Simulation summary

GaCoCa (space group P4/nmm, No. 129)
functional: DFT (r2SCAN)
states at the Fermi level per eV per atom of its element (Ca 3d): 0.38
states at the Fermi level per eV per atom of its element (Co 3d): 0.45
states at the Fermi level per eV per atom of its element (Ga 4s): 0.029
states at the Fermi level per eV per atom of its element (Ga 4p): 0.42

CuTiSi₂ (space group I4/mmm, No. 139)
functional: DFT (r2SCAN)
states at the Fermi level per eV per atom of its element (Ti 3d): 0.80
states at the Fermi level per eV per atom of its element (Cu 3d): 0.071
states at the Fermi level per eV per atom of its element (Si 3p): 0.19

CrCoI₆ (space group C2/c, No. 15)
functional: r2SCAN+U+rVV10
states at the Fermi level per eV per atom of its element (Co 3d): 0.26
states at the Fermi level per eV per atom of its element (Cr 3d): 0.17
states at the Fermi level per eV per atom of its element (I 5p): 1.07

CuTa₄Si (space group I422, No. 97)
functional: DFT (r2SCAN)
states at the Fermi level per eV per atom of its element (Ta 5d): 0.65
states at the Fermi level per eV per atom of its element (Cu 3d): 0.18
states at the Fermi level per eV per atom of its element (Si 3p): 0.066

Zn₂Cu₂Ba₃Sb₄ (space group P-3m1, No. 164)
functional: r2SCAN+rVV10
states at the Fermi level per eV per atom of its element (Ba 5d): 0.012
states at the Fermi level per eV per atom of its element (Cu 3d): 0.014
states at the Fermi level per eV per atom of its element (Zn 3d): 0.001
states at the Fermi level per eV per atom of its element (Sb 5s): 0.004
states at the Fermi level per eV per atom of its element (Sb 5p): 0.031

MnMoV₂B₄ (space group Pmm2, No. 25)
functional: DFT (r2SCAN)
states at the Fermi level per eV per atom of its element (V 3d): 0.71
states at the Fermi level per eV per atom of its element (Mo 4d): 0.48
states at the Fermi level per eV per atom of its element (Mn 3d): 0.45
states at the Fermi level per eV per atom of its element (B 2p): 0.051

NiSc₂ (space group Fd-3m, No. 227)
functional: DFT (r2SCAN)
states at the Fermi level per eV per atom of its element (Sc 3d): 0.76
states at the Fermi level per eV per atom of its element (Ni 3d): 0.24

La8RhIrPt2 (space group P2/m)
functional: DFT (r2SCAN)
states at the Fermi level per eV per atom of its element (La 5d): 0.83
states at the Fermi level per eV per atom of its element (La 4f): 0.082
states at the Fermi level per eV per atom of its element (Rh 4d): 0.11
states at the Fermi level per eV per atom of its element (Ir 5d): 0.096
states at the Fermi level per eV per atom of its element (Pt 5d): 0.081

Ag₂RuLa₃ (space group P2/m, No. 10)
functional: DFT (r2SCAN)
states at the Fermi level per eV per atom of its element (La 5d): 0.94
states at the Fermi level per eV per atom of its element (La 4f): 0.11
states at the Fermi level per eV per atom of its element (Ru 4d): 0.51
states at the Fermi level per eV per atom of its element (Ag 4d): 0.061

LuMnGe2 (space group Cmmm)
functional: DFT (r2SCAN)
states at the Fermi level per eV per atom of its element (Lu 5d): 0.36
states at the Fermi level per eV per atom of its element (Lu 4f): 0.002
states at the Fermi level per eV per atom of its element (Mn 3d): 0.50
states at the Fermi level per eV per atom of its element (Ge 4s): 0.021
states at the Fermi level per eV per atom of its element (Ge 4p): 0.19

Mo₂La₃N₆ (space group I4/mmm, No. 139)
functional: DFT (r2SCAN)
states at the Fermi level per eV per atom of its element (La 5d): 0.24
states at the Fermi level per eV per atom of its element (La 4f): 0.094
states at the Fermi level per eV per atom of its element (Mo 4d): 0.99
states at the Fermi level per eV per atom of its element (N 2p): 0.18

SnAu₈Pd₂ (space group C2/m, No. 12)
functional: DFT (r2SCAN)
states at the Fermi level per eV per atom of its element (Pd 4d): 0.40
states at the Fermi level per eV per atom of its element (Au 5d): 0.10
states at the Fermi level per eV per atom of its element (Sn 5s): 0.16
states at the Fermi level per eV per atom of its element (Sn 5p): 0.45

HfNiZnAl (space group F-43m)
functional: DFT (r2SCAN)
states at the Fermi level per eV per atom of its element (Hf 5d): 0.49
states at the Fermi level per eV per atom of its element (Ni 3d): 0.39
states at the Fermi level per eV per atom of its element (Zn 3d): 0.009
states at the Fermi level per eV per atom of its element (Al 3p): 0.18

bcc Nd
functional: DFT (r2SCAN)
states at the Fermi level per eV per atom of its element (Nd 5d): 1.42

OsTiLi₂O₆ (space group R3, No. 146)
functional: DFT (r2SCAN)
states at the Fermi level per eV per atom of its element (Ti 3d): 0.13
states at the Fermi level per eV per atom of its element (Os 5d): 1.26
states at the Fermi level per eV per atom of its element (O 2p): 0.23

GaAuAg₂Y₄ (space group R-3m, No. 166)
functional: DFT (r2SCAN)
states at the Fermi level per eV per atom of its element (Y 4d): 0.82
states at the Fermi level per eV per atom of its element (Ag 4d): 0.073
states at the Fermi level per eV per atom of its element (Au 5d): 0.058
states at the Fermi level per eV per atom of its element (Ga 4s): 0.022
states at the Fermi level per eV per atom of its element (Ga 4p): 0.52